Within r²SCAN, Ir4Co5 (I4/mmm, No. 139) is found to have a plasma frequency ωp of 5.59 eV, a vF,rms of 3.74 ×10⁵ m/s, an interconnect figure of merit ρλ of 6.54 ×10⁻¹⁶ Ω m², a min. plasma freq. of 5.46 eV, a maximum plasma frequency of 5.85 eV and a figure of merit ρλ along the optimal transport axis of 5.68 ×10⁻¹⁶ Ω m².

Within r²SCAN, Zn10MgSc (Pmmm, No. 47) is found to have a plasma frequency ωp of 4.94 eV, a vF,rms of 7.14 ×10⁵ m/s, an interconnect figure of merit ρλ of 15.5 ×10⁻¹⁶ Ω m², a min. plasma freq. of 4.29 eV, a maximum plasma frequency of 5.89 eV and a figure of merit ρλ along the optimal transport axis of 11.9 ×10⁻¹⁶ Ω m².

Within r²SCAN, In2Ba8Si (C2/m, No. 12) is found to have a plasma frequency ωp of 1.10 eV, a vF,rms of 2.52 ×10⁵ m/s, an interconnect figure of merit ρλ of 111 ×10⁻¹⁶ Ω m², a min. plasma freq. of 0.99 eV, a maximum plasma frequency of 1.27 eV and a figure of merit ρλ along the optimal transport axis of 91.3 ×10⁻¹⁶ Ω m².

Within r²SCAN, Sc8CoAl2 (Immm) is found to have a plasma frequency ωp of 2.32 eV, a vF,rms of 2.38 ×10⁵ m/s, an interconnect figure of merit ρλ of 23.0 ×10⁻¹⁶ Ω m², a min. plasma freq. of 1.86 eV, a maximum plasma frequency of 2.68 eV and a figure of merit ρλ along the optimal transport axis of 17.7 ×10⁻¹⁶ Ω m².

Within r²SCAN, AlAg2Mg (Fm-3m, No. 225) is found to have a plasma frequency ωp of 7.64 eV, a vF,rms of 13.7 ×10⁵ m/s and an interconnect figure of merit ρλ of 11.6 ×10⁻¹⁶ Ω m².

Ga2Ag (I4/mcm, No. 140) was studied in r²SCAN, where its plasma frequency ωp equals 7.60 eV, its vF,rms equals 10.6 ×10⁵ m/s, its interconnect figure of merit ρλ equals 9.63 ×10⁻¹⁶ Ω m², its min. plasma freq. equals 7.22 eV, its maximum plasma frequency equals 7.78 eV and its figure of merit ρλ along the optimal transport axis equals 9.37 ×10⁻¹⁶ Ω m².

Within r²SCAN, Sn2FeLa8 (C2/m, No. 12) is found to have a plasma frequency ωp of 1.93 eV, a vF,rms of 2.30 ×10⁵ m/s, an interconnect figure of merit ρλ of 33.5 ×10⁻¹⁶ Ω m², a min. plasma freq. of 1.62 eV, a maximum plasma frequency of 2.23 eV and a figure of merit ρλ along the optimal transport axis of 27.2 ×10⁻¹⁶ Ω m².

Ti8Nb2Ir (C2/m) was studied in r²SCAN, where its plasma frequency ωp equals 2.17 eV, its vF,rms equals 1.72 ×10⁵ m/s, its interconnect figure of merit ρλ equals 19.7 ×10⁻¹⁶ Ω m², its min. plasma freq. equals 1.91 eV, its maximum plasma frequency equals 2.46 eV and its figure of merit ρλ along the optimal transport axis equals 15.5 ×10⁻¹⁶ Ω m².